Simulation summary

1. Tl4Pt2S2TeSe (Cm, No. 8), using the Cs4Pt2S2TeSe cell parameters: PBEsol lowest zone-centre optic mode frequency (negative when imaginary) 11.94 cm⁻¹
2. RbAcPdO3 (C2/m, No. 12): r2SCAN average Bader charge of Rb 0.82 e, average Bader charge of Pd 0.73 e, average Bader charge of Ac 2.22 e, average Bader charge of O -1.26 e
3. Sr2MgAu4Ga3 (P-4m2): r2SCAN bare conduction-electron plasma energy Ep 4.80 eV, lowest principal unscreened plasma frequency 3.99 eV, lowest plasmon energy 9.66 eV, −ε1/ε2 at 633 nm 0.91, absorptance averaged over the solar spectrum in the opaque limit 31 %, light transmittance τv of a 10 nm layer 32 %
4. Po2Bi2S (R-3m), sheet, 1 layer: rev-vdW-DF2 energy of cleavage 0.34 J/m^2
5. CaSn2O2(PO4)2 (Fddd): r2SCAN shifted to the HSE06 gap static refractive index n(0) 1.75, ε_inf 3.06, n(589 nm) 1.77, zero-frequency electronic birefringence Δn(0) 0.008, birefringence Δn at 589 nm 0.008, Abbe number 53
6. MoTiSiGe3 (C2, No. 5): PET-MAD-S 1.6 (machine-learned potential) B0 148 GPa
7. HfAg2 (P4/nmm, No. 129): PET-OMat-S (machine-learned potential) lowest zone-centre optic mode frequency (negative when imaginary) 55.68 cm⁻¹
8. GdAlO3 perovskite (Pnma): optB88-vdW isotropic shear modulus 114 GPa, isotropic Young's modulus 285 GPa, Poisson's ratio of a randomly oriented polycrystal 0.253, C11 286 GPa, C12 121 GPa, C13 116 GPa; vs measured: shear modulus = 120 GPa (perovskite, isotropic aggregate)
9. D019 WIr3 (P63/mmc, No. 194), neutral Ir vacancy (V_Ir), Ir-rich limit: r2SCAN unrelaxed defect formation energy 2.73 eV, change in total magnetic moment 0.0 Bohr magnetons
10. Rb3PbMg2F9 (P-3m1, No. 164): r2SCAN shifted to the HSE06 gap + SOC direct absorption onset at α = 1 μm⁻¹ 6.07 eV, calculated onset–gap separation (E_onset − E_gap) 0.24 eV, direct absorption onset at α = 10 μm⁻¹ 6.07 eV, direct-transition absorption coefficient α(589 nm) 0.00 per μm, ideal solar cell efficiency for a 0.5 μm thick absorber with direct absorption only 0.0 %
11. Na3SbO3 (I-43m, No. 217), Na vacancy (V_Na), growth conditions giving the lowest defect formation energy: r2SCAN with HSE06 band edges (remark: further charges may be stable) ΔHf (EF = E_VBM + Eg/2) 1.10 eV
12. Cs3HF2 (I4/mmm, No. 139): r2SCAN+rVV10 electron eff. mass (ab plane) 0.58 m₀, electron effective mass along [001] 0.90 m₀
13. Y2As4O9 (P-1): r2SCAN rms displacement of O along the a axis at 298 K 0.127 angstrom, rms displacement of O along the b axis at 298 K 0.097 angstrom, rms vibrational amplitude of oxygen in the c direction at 298 K 0.141 angstrom
14. TlCuHfSe3 (Cmcm, No. 63): r2SCAN closest Cu–Se contact distance 2.40 angstrom, closest Hf–Se contact distance 2.70 angstrom, closest Tl–Se contact distance 3.32 angstrom
15. V3TeI4Cl3 (Cm): r2SCAN+U+rVV10 enthalpy of formation -0.84 eV/atom
16. RbAgTe (P-1, No. 2), (01-1) facet: r2SCAN+rVV10 specific surface energy 0.29 J/m^2